Calculated properties

MnAsTe4 (P2/m) by r²SCAN+rVV10 => DOS at the Fermi level 0.53 per eV per atom
NiRh5Se8 (F-43m) by r2SCAN (remark: elastically unstable) => calculated density 7.46 g/cm³
magnesite (MgCO<sub>3</sub>) (R-3c, no. 167) by HSE06 => ε<sub>s</sub> 6.7 [lab value: static permittivity 8.1 (291 K, at 200 kHz)]
FeB-type HfSi by r²SCAN, intrinsic part, bands filled at 300 K => spin Hall conductivity (r2SCAN) -1003 ħ/e S/cm, r²SCAN intrinsic SHC for a spin current polarized along its flow direction 162 ħ/e S/cm
MoFe2 Laves phase (P63/mmc), (10-11) surface, ending in half a plane of Fe over 2 Fe by r2SCAN => sphere-integrated magnetic moment of the topmost iron atoms 3.04 μB
rhombohedral CaCd<sub>2</sub>ZnSe<sub>4</sub> (R3m, no. 160) by WC => cell volume per atom 28.4 Å³/atom
orthorhombic CdMnO<sub>3</sub> (Pnma, no. 62) by r²SCAN+U => shear modulus of elasticity 104 GPa, Young modulus 265 GPa
orthorhombic VMn<sub>3</sub>Ru<sub>4</sub> (Pmmm, no. 47) by r2SCAN => partial DOS of V 3d states at E<sub>F</sub> per eV and V atom 0.50, partial DOS of Mn 3d states at E<sub>F</sub> per eV and Mn atom 0.27, partial DOS of Ru 4d states at E<sub>F</sub> per eV and Ru atom 0.54
tetragonal Sr<sub>4</sub>AuGa (P4/mmm, no. 123) by r²SCAN+rVV10 => EFG asymmetry (Ga) 0.00, Ga NQCC (absolute value) 18.4 MHz, highest-frequency Ga NQR line 9.21 MHz
hexagonal Ta<sub>3</sub>WN<sub>4</sub> (P-6m2, no. 187) by SCAN (remark: doubtful: it includes the strain energy of another functional's geometry) => formation energy -0.98 eV/atom
hexagonal Zr<sub>5</sub>AgBi<sub>3</sub> (P6<sub>3</sub>/mcm, no. 193) by r2SCAN => imaginary part of the interband dielectric function at 0.5 eV 67, imaginary part of the interband dielectric function at 0.75 eV 42, imaginary part of the interband dielectric function at 1 eV 35, imaginary part of the interband dielectric function at 1.25 eV 26, imaginary part of the interband dielectric function at 1.5 eV 23, imaginary part of the interband dielectric function at 2 eV 19
NH4TlCl3 (P1) by r²SCAN+rVV10 => 6s orbital population per Tl atom (occupied states) 1.5, occupied Tl 6s band centre relative to the VBM -3.79 eV, 6p orbital population per Tl atom (occupied states) 0.7, occupied Tl 6p band centre relative to the VBM -2.31 eV, 2p orbital population per N atom (occupied states) 4.2, occupied N 2p band centre relative to the VBM -7.76 eV
monoclinic Mg<sub>4</sub>ZnO<sub>5</sub> (C2/m, no. 12), point defect N<sub>O</sub>, site 4i at 0.4 0 0.1 by HSE06 => trap level E<sub>t</sub> − E<sub>v</sub> (1+/0) 0.97 eV, trap depth E<sub>c</sub> − E<sub>t</sub> (1+/0) 4.43 eV, trap level E<sub>t</sub> − E<sub>v</sub> (0/1-) 1.90 eV, trap depth E<sub>c</sub> − E<sub>t</sub> (0/1-) 3.50 eV
Hf3Rh2CuGaAl2 (Amm2) by LDA => average DOS within approximately ±0.2 eV of the Fermi level 0.272 states/eV per atom
stannite Cu2ZnSiTe4 (I-42m), Ru substituting for Zn, 1 in 5 by vdW-DF2 => net spin magnetic moment per cell 1.999 μB, highest spin moment of any atom 1.049 μB
tetragonal Zr<sub>5</sub>NiSb<sub>9</sub> (P4/n, no. 85) by r2SCAN => elastic constant C<sub>11</sub> 197 GPa, elastic constant C<sub>12</sub> 36.8 GPa, elastic constant C<sub>13</sub> 55.7 GPa, elastic constant C<sub>33</sub> 183 GPa, elastic constant C<sub>44</sub> 41.5 GPa, elastic constant C<sub>66</sub> 64.3 GPa